Computed values

formula	symmetry	functional	magnetization [T]	electron spin polarisation at εF [%]
Pt4Co3Mn	Pmma	r2SCAN	1.18	-25